PBE+U gives Cs2CuF6Fe (space group P-3m1) a unit cell volume (Z = 1) of 193.7 Å³.

r²SCAN predicts that AsCsRb2 (space group Pmmn) has a unit cell volume of 315.4 Å³ and a number of formula units Z of 2.

PET-OMat-S (machine-learned potential) predicts that NiAs-type NbS has a unit cell volume (4 atoms) of 62.78 Å³.

r²SCAN gives Ag4Ga4In (space group P42/nmc) a unit cell volume of 337.3 Å³ and a number of formula units Z of 2.

r2SCANh gives Lu3NaO12Rb4Ta2 (space group P2221) a unit cell volume (44 atoms) of 736.1 Å³.

CHGNet 0.3.0 (machine-learned potential) predicts that GeO4Si (space group P21) has a unit cell volume of 192.1 Å³, a number of formula units Z of 2 and a volume per atom of 16.01 Å³.

r2SCAN+rVV10 predicts that CsTe2Y (space group R-3m) has a unit cell volume (hexagonal axes) of 466.7 Å³ and a number of formula units Z of 3.

HISS gives CuPd3Pt2 (space group P4/mmm) a unit cell volume of 86.65 Å³ and a number of formula units Z of 1.

HSE gives BaSnO3 (space group Pnma) (remark: doubtful: it relaxed to a cell whose proportions differ from the given one's by over 8%) a unit cell volume (Z = 4) of 391.7 Å³ and a volume per atom of 19.58 Å³.

r2SCAN+U gives CoF6Zr (space group R-3m) a unit cell volume (hexagonal axes) of 396.5 Å³, a number of atoms in the cell of 24 and a volume per atom of 16.52 Å³.

HSE06+D3 gives Sb2Sn2Zn (space group I41/amd) a unit cell volume (20 atoms) of 617.4 Å³.

r2SCAN+U gives gamma-FeNaO2 a unit cell volume of 222.2 Å³ and a number of formula units Z of 4.

GGA-PBEsol predicts that KN3 (space group R-3m) has a unit cell volume (hexagonal axes) of 240.1 Å³ and a number of formula units Z of 3.

r²SCAN gives Cd2OS (space group Cmc21) a unit cell volume (16 atoms) of 304.0 Å³.

r²SCAN gives TiMo2Al (space group Fm-3m) a unit cell volume (Z = 4) of 246.4 Å³ and a volume per atom of 15.40 Å³.

PET-OMat-S+D3(BJ) (machine-learned potential) gives CdHgSe6Zn4 (space group P3m1) a unit cell volume of 296.7 Å³ and a number of atoms in the cell of 12.

HSE predicts that Au8Mg3 (space group C2/m) has a unit cell volume of 382.6 Å³ and a number of atoms in the cell of 22.

r2SCAN+rVV10 predicts that RbTlBaCr2O8 (space group R3m) has a unit cell volume (hexagonal axes, Z = 3) of 624.8 Å³ and a volume per atom of 16.02 Å³.

r2SCANh gives NaLiGa2Te4 (space group I-4) a unit cell volume of 514.4 Å³, a number of formula units Z of 2 and a volume per atom of 32.15 Å³.

r2SCAN+rVV10 predicts that CoK2O2 (space group Cmcm) has a unit cell volume (20 atoms) of 367.2 Å³ and a volume per atom of 18.36 Å³.

LDA predicts that GeO2Sn (space group P4/nmm) has a unit cell volume of 118.7 Å³, a number of formula units Z of 2 and a volume per atom of 14.84 Å³.

PET-OMAD-S (machine-learned potential) predicts that AlN2Y (space group P3m1) has a unit cell volume (Z = 1) of 56.38 Å³ and a volume per atom of 14.09 Å³.

PBE0+SOC predicts that BiBr3CdCl3Rb (space group P1) has a unit cell volume of 331.6 Å³ and a number of atoms in the cell of 9.

GGA-PBE predicts that Lu4O4SeS (space group P2/c) has a unit cell volume of 322.4 Å³ and a number of formula units Z of 2.

r²SCAN predicts that AgAl2CuO4 (space group P-6m2) has a unit cell volume (8 atoms) of 83.68 Å³.

GGA-PBEsol gives Cs2PbBrI3 (space group Immm) a unit cell volume of 690.2 Å³ and a number of formula units Z of 2.

r²SCAN gives PrPtSb (space group P63mc) a unit cell volume (Z = 2) of 148.8 Å³ and a volume per atom of 24.80 Å³.

GGA-PBEsol gives Hf2O (space group P42/mnm) a unit cell volume of 90.77 Å³ and a number of formula units Z of 2.

r2SCAN+SOC gives Al2In4N5Sb (space group P3m1) a unit cell volume (12 atoms) of 196.6 Å³ and a volume per atom of 16.39 Å³.

r²SCAN gives SrZnInGa2 (space group C2) a unit cell volume (Z = 2) of 222.7 Å³.

r²SCAN gives AgAl4Zn7 (space group P-3m1) a unit cell volume of 182.6 Å³ and a number of formula units Z of 1.

r2SCAN+rVV10 gives AgGaSc (space group P63/mmc) a unit cell volume (Z = 2) of 108.8 Å³.